DFT results

Crystal & Symmetry & Functional & Result \\
\hline
Sc2Bi & I4/mmm & r2SCAN meta-GGA & unit cell volume (6 atoms) 145.2 Å³ \\
SrSnCl$_6$ & No. 225 & HSE06 hybrid DFT & unit cell volume (32 atoms) 1210 Å³; volume per atom 37.81 Å³ \\
MgCdZnS$_3$ & No. 156 & PET-OMAD-S (machine-learned potential) & unit cell volume (6 atoms) 132.7 Å³ \\
Hf$_5$CSb$_3$ & No. 193 & r2SCAN meta-GGA & unit cell volume 346.5 Å³; number of atoms in the cell 18 \\
GaAl2PAs2 & P3m1 & DFT (PBE) & unit cell volume (6 atoms) 136.0 Å³ \\
Ba$_2$AlH$_7$ & No. 15 & r2SCAN meta-GGA & unit cell volume 1126 Å³; number of formula units Z 8 \\
Nb$_2$PdAu & No. 123 & r2SCAN meta-GGA & unit cell volume 66.64 Å³; number of formula units Z 1 \\
Ca$_4$NiO$_5$ & No. 59 & r2SCAN+U & unit cell volume (Z = 6) 762.6 Å³ \\